DFT results

Formula  Symmetry  Case  Method  Result
Hf2CrNi  P4/mmm  on the lattice of Hf2CrPt  PBEsol+DMFT  γ 24.344 mJ/(mol K²)
TaNbC2  P4/mmm  -  r²SCAN  E_above_hull 23 meV/atom; crystal binding energy relative to isolated atoms 8.07 eV per atom; density of states at the Fermi energy 0.33 per eV per atom; bare Sommerfeld coefficient 3.08 mJ/(mol K²); density ρ 11.06 g cm⁻³; ΔE_f with SOC -0.659 eV per atom